Calculated properties

Compound & Symmetry & Method & Result \\
\hline
Ir$_5$Pd & Cmmm & r2SCAN & V$_{zz}$(Pd) 0.55 ×10²¹ V/m²; size of the Pd NMR quadrupolar coupling C$_Q$ 8.72 MHz; highest ν$_{NQR}$(Pd) 2.59 MHz \\
Ac$_2$PuO$_6$ & Pnnm & r2SCAN+U & V$_{zz}$(Ac) 30.8 ×10²¹ V/m²; EFG asymmetry (Ac) 0.36 \\
K3TlCl6 & P21/c & r2SCAN+rVV10 & V$_{zz}$(Tl) 3.73 ×10²¹ V/m²; EFG asymmetry (Tl) 0.38 \\
Cs3SrIn3I8 & R-3m & r2SCAN+rVV10 & V$_{zz}$(Cs) -5.15 ×10²¹ V/m²; EFG asymmetry (Cs) 0.03; size of the Cs NMR quadrupolar coupling C$_Q$ 0.428 MHz; highest ν$_{NQR}$(Cs) 0.092 MHz; V$_{zz}$(Sr) 0.62 ×10²¹ V/m²; EFG asymmetry (Sr) 0.00 \\
LaFe2P2 & I4/mmm & r2SCAN & V$_{zz}$(P) -0.72 ×10²¹ V/m²; EFG asymmetry (P) 0.00 \\
ScNiRuP$_2$ & I$\bar{4}$m2 & r2SCAN & V$_{zz}$(Sc) -0.89 ×10²¹ V/m²; EFG asymmetry (Sc) 0.00; size of the Sc NMR quadrupolar coupling C$_Q$ 4.74 MHz; highest ν$_{NQR}$(Sc) 1.02 MHz; V$_{zz}$(Ni) -0.13 ×10²¹ V/m²; EFG asymmetry (Ni) 0.00 \\
K$_5$NaP$_2$ & P6$_3$/mmc & r2SCAN+rVV10 & V$_{zz}$(Na) -4.39 ×10²¹ V/m²; EFG asymmetry (Na) 0.00; size of the Na NMR quadrupolar coupling C$_Q$ 11.0 MHz; highest ν$_{NQR}$(Na) 5.52 MHz; V$_{zz}$(P) 0.94 ×10²¹ V/m²; EFG asymmetry (P) 0.00 \\
AgCuCo2F8 & Cmmm & r2SCAN+U & V$_{zz}$(Co) -9.49 ×10²¹ V/m²; EFG asymmetry (Co) 0.01; size of the Co NMR quadrupolar coupling C$_Q$ 96.3 MHz; highest ν$_{NQR}$(Co) 20.6 MHz \\
RaHfS$_3$ & Pm$\bar{3}$m & r2SCAN+rVV10 & V$_{zz}$(Ra) 0.00 ×10²¹ V/m²; V$_{zz}$(Hf) 0.00 ×10²¹ V/m²; V$_{zz}$(S) 1.93 ×10²¹ V/m²; EFG asymmetry (S) 0.00; size of the S NMR quadrupolar coupling C$_Q$ 3.24 MHz; highest ν$_{NQR}$(S) 1.62 MHz \\
BaHf$_2$F$_{11}$ & Ibam & r2SCAN & V$_{zz}$(Ba) 1.98 ×10²¹ V/m²; EFG asymmetry (Ba) 0.82; size of the Ba NMR quadrupolar coupling C$_Q$ 11.3 MHz; highest ν$_{NQR}$(Ba) 6.25 MHz; V$_{zz}$(Hf) 23.5 ×10²¹ V/m²; EFG asymmetry (Hf) 0.49 \\
Cs$_2$TlBaBr$_5$ & Cmc2$_1$ & r2SCAN+rVV10 & V$_{zz}$(Tl) -12.6 ×10²¹ V/m²; EFG asymmetry (Tl) 0.95; V$_{zz}$(Ba) 5.68 ×10²¹ V/m²; EFG asymmetry (Ba) 0.49; size of the Ba NMR quadrupolar coupling C$_Q$ 32.4 MHz; highest ν$_{NQR}$(Ba) 16.8 MHz \\
CaC2 & I4/mmm & r2SCAN & V$_{zz}$(Ca) -3.96 ×10²¹ V/m²; EFG asymmetry (Ca) 0.00; size of the Ca NMR quadrupolar coupling C$_Q$ 3.90 MHz; highest ν$_{NQR}$(Ca) 0.837 MHz; V$_{zz}$(C) -7.17 ×10²¹ V/m²; EFG asymmetry (C) 0.00 \\
Li4Y3US8 & R-3m, #166 & r2SCAN & V$_{zz}$(Y) 1.18 ×10²¹ V/m²; EFG asymmetry (Y) 0.09 \\
NiRhSi & P4/nmm & r2SCAN & V$_{zz}$(Si) -1.98 ×10²¹ V/m²; EFG asymmetry (Si) 0.00 \\
SrCaZnSbAs & Cmc2$_1$ & r2SCAN+rVV10 & V$_{zz}$(Sr) 1.72 ×10²¹ V/m²; EFG asymmetry (Sr) 0.68; size of the Sr NMR quadrupolar coupling C$_Q$ 12.7 MHz; highest ν$_{NQR}$(Sr) 2.03 MHz; V$_{zz}$(Ca) 1.43 ×10²¹ V/m²; EFG asymmetry (Ca) 0.55 \\
Sc3Ni2Si4 & C2/m & r2SCAN & V$_{zz}$(Ni) 2.03 ×10²¹ V/m²; EFG asymmetry (Ni) 0.47; size of the Ni NMR quadrupolar coupling C$_Q$ 7.95 MHz; highest ν$_{NQR}$(Ni) 4.12 MHz \\
Rb$_2$SnO$_2$S & Cmcm & r2SCAN & V$_{zz}$(O) 5.90 ×10²¹ V/m²; EFG asymmetry (O) 0.95; size of the O NMR quadrupolar coupling C$_Q$ 3.65 MHz; highest ν$_{NQR}$(O) 0.975 MHz; V$_{zz}$(S) 11.9 ×10²¹ V/m²; EFG asymmetry (S) 0.16 \\
NaCeSiS4 & P21/m & r2SCAN & V$_{zz}$(Na) 0.37 ×10²¹ V/m²; EFG asymmetry (Na) 0.90; size of the Na NMR quadrupolar coupling C$_Q$ 0.928 MHz; highest ν$_{NQR}$(Na) 0.523 MHz; V$_{zz}$(Si) -1.11 ×10²¹ V/m²; EFG asymmetry (Si) 0.27 \\
K$_2$Pb(OH)$_6$ & R$\bar{3}$ & r2SCAN & V$_{zz}$(O) -10.7 ×10²¹ V/m²; EFG asymmetry (O) 0.85; size of the O NMR quadrupolar coupling C$_Q$ 6.62 MHz; highest ν$_{NQR}$(O) 1.80 MHz; V$_{zz}$(H) 3.56 ×10²¹ V/m²; EFG asymmetry (H) 0.05 \\
CaAg$_2$Au$_4$Ge & R$\bar{3}$m & r2SCAN & V$_{zz}$(Ca) 0.44 ×10²¹ V/m²; EFG asymmetry (Ca) 0.00; size of the Ca NMR quadrupolar coupling C$_Q$ 0.435 MHz; highest ν$_{NQR}$(Ca) 0.093 MHz; EFG asymmetry (Ag) 0.00 \\
ZrAuGa & P$\bar{6}$m2 & r2SCAN & V$_{zz}$(Ga) 7.40 ×10²¹ V/m²; EFG asymmetry (Ga) 0.00; size of the Ga NMR quadrupolar coupling C$_Q$ 30.6 MHz; highest ν$_{NQR}$(Ga) 15.3 MHz \\
NaAtO2F2 & Cmcm & r2SCAN & V$_{zz}$(Na) -0.98 ×10²¹ V/m²; EFG asymmetry (Na) 0.37; size of the Na NMR quadrupolar coupling C$_Q$ 2.46 MHz; highest ν$_{NQR}$(Na) 1.26 MHz; V$_{zz}$(At) 119 ×10²¹ V/m²; EFG asymmetry (At) 0.96 \\
MoSi2-type Au2Al & I4/mmm & r2SCAN & V$_{zz}$(Al) -0.13 ×10²¹ V/m²; EFG asymmetry (Al) 0.00; size of the Al NMR quadrupolar coupling C$_Q$ 0.465 MHz; highest ν$_{NQR}$(Al) 0.140 MHz \\
C$_{13}$H$_9$ClO$_4$ & P2$_1$ & r2SCAN+rVV10 & V$_{zz}$(Cl) 36.3 ×10²¹ V/m²; EFG asymmetry (Cl) 0.12; size of the Cl NMR quadrupolar coupling C$_Q$ 71.7 MHz; highest ν$_{NQR}$(Cl) 36.0 MHz \\
K$_3$Y$_2$ScS$_6$ & C2/m & r2SCAN+rVV10 & V$_{zz}$(Y) 2.25 ×10²¹ V/m²; EFG asymmetry (Y) 0.01; V$_{zz}$(Sc) 0.30 ×10²¹ V/m²; EFG asymmetry (Sc) 0.06; size of the Sc NMR quadrupolar coupling C$_Q$ 1.61 MHz; highest ν$_{NQR}$(Sc) 0.345 MHz \\
TaNi$_6$Cu$_5$ & P2/m & r2SCAN & V$_{zz}$(Ta) 2.52 ×10²¹ V/m²; EFG asymmetry (Ta) 0.67; size of the Ta NMR quadrupolar coupling C$_Q$ 193 MHz; highest ν$_{NQR}$(Ta) 39.5 MHz \\
CaNi$_4$P$_2$ & R$\bar{3}$m & r2SCAN & V$_{zz}$(Ca) -1.23 ×10²¹ V/m²; EFG asymmetry (Ca) 0.00; size of the Ca NMR quadrupolar coupling C$_Q$ 1.21 MHz; highest ν$_{NQR}$(Ca) 0.259 MHz; V$_{zz}$(P) -0.79 ×10²¹ V/m²; EFG asymmetry (P) 0.00 \\
Mg$_5$Pd$_2$Zn$_5$ & Immm & r2SCAN & V$_{zz}$(Pd) 0.77 ×10²¹ V/m²; EFG asymmetry (Pd) 0.53; size of the Pd NMR quadrupolar coupling C$_Q$ 12.3 MHz; highest ν$_{NQR}$(Pd) 3.51 MHz \\
Tb2NiAs2 & P63/mmc & r2SCAN & V$_{zz}$(Ni) 3.72 ×10²¹ V/m²; EFG asymmetry (Ni) 0.00; size of the Ni NMR quadrupolar coupling C$_Q$ 14.6 MHz; highest ν$_{NQR}$(Ni) 7.30 MHz \\
NdTl$_3$ & Pm$\bar{3}$m & r2SCAN & V$_{zz}$(Nd) 0.00 ×10²¹ V/m²; V$_{zz}$(Tl) 28.9 ×10²¹ V/m²; EFG asymmetry (Tl) 0.00 \\
La$_2$HCl$_3$ & C2/m & r2SCAN+rVV10 & V$_{zz}$(H) 0.077 ×10²¹ V/m²; EFG asymmetry (H) 0.29; size of the H NMR quadrupolar coupling C$_Q$ 0.0053 MHz; highest ν$_{NQR}$(H) 0.0044 MHz \\
Mg8RuIn2 & Immm & r2SCAN & V$_{zz}$(Ru) -4.71 ×10²¹ V/m²; EFG asymmetry (Ru) 0.26; size of the Ru NMR quadrupolar coupling C$_Q$ 52.4 MHz; highest ν$_{NQR}$(Ru) 15.5 MHz; V$_{zz}$(In) -6.42 ×10²¹ V/m²; EFG asymmetry (In) 0.51 \\